Simulation summary

With r²SCAN, we obtain for wadsleyite (Mg2SiO4) (at a temperature of 600 K) a frequency below which heat is carried in 100 nm grains (50%) of 144 cm-1 and a frequency below which heat is carried in 100 nm grains (90%) of 343 cm-1.

With HSE, we obtain for a Va_Cd center in ordered CdTe0.25Se0.75 (space group P-43m, #215) (remark: further charges may be stable) a transition level above valence band (+2/0) of 0.48 eV, a transition level below conduction band (+2/0) of 0.94 eV, a transition level above valence band (0/-2) of 0.77 eV and a transition level below conduction band (0/-2) of 0.65 eV.

Calculations on Bi deposited on CdSe(10-10) with r2SCAN with HSE06 band edges (remark: this method failed a lab check: a barrier's change between two contacts on one III–V crystal; this method failed a lab check: a barrier's change between two nitrides or other such compounds on Si or Ge) yield an electron barrier of 0.20 eV and a hole barrier of 1.22 eV.

Calculations on LaPdP (space group P6_3/mmc, #194) with r²SCAN yield an interband ε2 (3 eV) of 13 and an interband ε2 (5 eV) of 9.1.

With PBEsol+DMFT at 600 K with a fixed double counting, we obtain for VSi4C5 (space group I-4) (double counting: fixed, bands: pbesol, kelvin: 600) a magnetic ions' share of the states at the poorer edge of the gap by DMFT, taken as 0 if there is no gap or a wide band sets it of 0.00 %.

Calculations on Mn(O2)2 (space group P2/m) with HSE yield a calculated gap of one spin of 3.34 eV.

With r2SCAN-L, we obtain for Mg5Sn3 (space group P4/mmm, #123) (in the Cd5Sn3 lattice) a density of states within about 0.2 eV of the Fermi level of 0.453 states/eV per atom.

With r2SCAN+rVV10, we obtain for Sb4S5Cl2 (space group Pnma, #62) a mean Bader charge (Sb) of 1.33 e, a mean Bader charge (S) of -0.81 e and a mean Bader charge (Cl) of -0.65 e.

With r2SCAN+rVV10, we obtain for YOCl (space group R-3m, #166) a mean phonon frequency (Y) of 193 cm-1, a mean phonon frequency (O) of 424 cm-1 and a mean phonon frequency (Cl) of 185 cm-1.

Calculations on Lu2TiO5 (space group Pnma, #62) with r²SCAN yield an electron density of states mass of 5.1 m_e, an effective density of conduction states at 300 K of 2.9e+20 per cm³, a distance to the next conduction band of 0.00 eV, a hole mass of 2.3 m_e, a hole density of states mass of 5.9 m_e and an effective density of valence states at 300 K of 3.6e+20 per cm³.

Calculations on GeSbP (space group Pm, #6) (at a temperature of 600 K) with r2SCAN+rVV10 yield a median speed (heat carriers along the worst direction) of 1.4 km/s and a median lifetime (heat carriers along the worst direction) of 34 ps.

With r²SCAN, we obtain for CaBi6O4(AsO4)4 (space group P-1, #2) an energy above hull of 0.0 meV/atom, a cohesive energy of 4.30 eV/atom, a density of 7.10 g/cm³ and a formation energy with spin-orbit coupling of -1.488 eV/atom.

With r²SCAN, we obtain for CaPd5Sb2 (space group Immm, #71) a quadrupole coupling size (Sb) of 187 MHz and a highest NQR line (Sb) of 53.9 MHz.

With r²SCAN, we obtain for Cu2Sb deposited on GaN(000-1) an interface energy of 1.35 J/m².

Calculations on Sc5MgIn2 (space group Amm2) with r²SCAN yield a calculated band gap of 0.0 eV.

Calculations on Cu2AuPSe4 (space group I-42m, #121) with r²SCAN yield a gap slope with pressure of 43.7 meV/GPa, a calculated gap slope with log volume of -3.08 eV, a calculated least direct gap slope with log volume of -3.08 eV and a hydrostatic bulk modulus of 70.5 GPa.

Calculations on La6Ir3Cu (space group P21/m) with r²SCAN yield a nearest neighbours (La–Ir) of 2.81 Å and a nearest neighbours (La–Cu) of 3.12 Å.

With GGA-PBEsol, we obtain for a neutral Y_i center in Y5InSe4 (space group I4/m, #87) (pure-element reservoirs, 30-atom supercell) a formation energy of 4.5 eV.

With r2SCAN+rVV10, we obtain for Na2TlScI6 (space group R3) a mean Bader basin volume (Na) of 10.1 Å³, a mean Bader basin volume (Tl) of 33.1 Å³, a mean Bader basin volume (Sc) of 11.5 Å³ and a mean Bader basin volume (I) of 52.4 Å³.

Calculations on the Sr6In2N(111) surface (space group Fm-3m, #225) (terminated by Sr3In over N) with r²SCAN yield an outer atoms move out from slab middle (Sr) of -0.05 Å and an outer atoms move out from slab middle (In) of -0.28 Å.

With r²SCAN, we obtain for NiCoS4 (space group P2_1/c, #14) a shear modulus of 70 GPa and a Young's modulus of 171 GPa.

Calculations on MnAl2Si (space group P4_2nm, #102) with r²SCAN yield a density of 3.85 g/cm³, an energy above competing phases of 132 meV/atom and a cohesive energy of 3.88 eV/atom.

Calculations on MgCuAl (space group I4mm) (on the lattice of MgZnAl) with r²SCAN yield a resistivity at 300 K of 9 μΩ cm.

Calculations on Ca2AgGa5 (space group Cmcm) with r²SCAN yield an interband ε2 (3 eV) of 16 and an interband ε2 (5 eV) of 4.7.